{"formula": "BiMoO₄", "sg": "Pnna", "xc": "r²SCAN", "unit cell volume [Å³]": 324.7, "number of formula units Z": 4, "volume per atom [Å³]": 13.53}
{"formula": "Li₆ZnGe₂", "sg": "C2/m", "xc": "r²SCAN", "unit cell volume (Z = 2) [Å³]": 298.4, "volume per atom [Å³]": 16.58}
{"formula": "La2PtSi6", "sg": "Amm2", "xc": "PET-OMat-S (machine-learned potential)", "unit cell volume [Å³]": 371.3, "number of atoms in the cell": 18, "volume per atom [Å³]": 20.63}
{"formula": "YNp₃Sb₄", "sg": "Pm3̄m", "xc": "r²SCAN", "unit cell volume [Å³]": 253.0, "number of formula units Z": 1}
{"formula": "Ca₂Si₂AsP₂Br₃", "sg": "Cm", "xc": "PBEsol", "unit cell volume (20 atoms) [Å³]": 513.5, "volume per atom [Å³]": 25.68}
{"formula": "Au₂CuAg₂Sn", "sg": "R3m", "xc": "PBEsol", "unit cell volume (hexagonal axes) [Å³]": 356.5, "number of formula units Z": 3}
{"formula": "K3Sc2SbTe6", "sg": "C2/m", "xc": "r2SCAN+rVV10", "unit cell volume [Å³]": 792.5, "number of formula units Z": 2}
{"formula": "CaAg₃Si₂", "sg": "Cmmm", "xc": "HSEsol+SOC", "unit cell volume [Å³]": 219.2, "number of atoms in the cell": 12}
{"formula": "A15 V₃Pd", "xc": "PBEsol", "unit cell volume (8 atoms) [Å³]": 107.2}
{"formula": "InGeTe₃", "sg": "P2₁/m", "xc": "PBEsol", "unit cell volume [Å³]": 298.8, "number of atoms in the cell": 10}
{"formula": "RbAlBr₆", "sg": "P1", "xc": "LDA", "unit cell volume (8 atoms) [Å³]": 272.0}
{"formula": "Pd2GeSi", "sg": "Pmn21", "xc": "PBEsol", "unit cell volume [Å³]": 121.5, "number of formula units Z": 2}
{"formula": "Cs₂Ca₂AsSb", "sg": "P4mm", "xc": "vdW-DF2", "unit cell volume (6 atoms) [Å³]": 255.9, "volume per atom [Å³]": 42.66}
{"formula": "AlBN₂", "sg": "R3m", "xc": "PBEsol", "unit cell volume (hexagonal axes) [Å³]": 195.7, "number of atoms in the cell": 24}
{"formula": "InGa3N4", "sg": "P3m1", "xc": "TPSS", "unit cell volume [Å³]": 101.2, "number of atoms in the cell": 8}
{"formula": "ZnHg₃SeTe₃", "sg": "R3m", "xc": "Stillinger-Weber (force field)", "unit cell volume (hexagonal axes, 24 atoms) [Å³]": 739.8}
{"formula": "Mo₂Si", "sg": "P3̄1m", "xc": "r²SCAN", "unit cell volume (Z = 3) [Å³]": 158.5}
{"formula": "zinc indium selenide", "sg": "Aem2", "xc": "PBEsol", "unit cell volume [Å³]": 737.5, "number of formula units Z": 4}
{"formula": "La2O3Te", "sg": "Cmm2", "xc": "r2SCAN+rVV10", "unit cell volume (Z = 4) [Å³]": 460.8, "volume per atom [Å³]": 19.20}
{"formula": "Mg₃Te₂S", "sg": "Cc", "xc": "vdW-DF-cx", "unit cell volume [Å³]": 725.0, "number of formula units Z": 4, "volume per atom [Å³]": 30.21}
{"formula": "AlIn₂B₂As₅", "sg": "Cm", "xc": "HSE06", "unit cell volume [Å³]": 410.5, "number of atoms in the cell": 20}
{"formula": "SnHfSi₂O₈", "sg": "C2/m", "xc": "LDA", "unit cell volume (24 atoms) [Å³]": 235.5}
{"formula": "germanium(IV) sulfide", "sg": "I4̄2d", "xc": "PET-OMat-S (machine-learned potential)", "unit cell volume (Z = 4) [Å³]": 306.8}
{"formula": "NaNiMnF₆", "sg": "P1", "xc": "r2SCAN+U", "unit cell volume (9 atoms) [Å³]": 113.0, "volume per atom [Å³]": 12.55}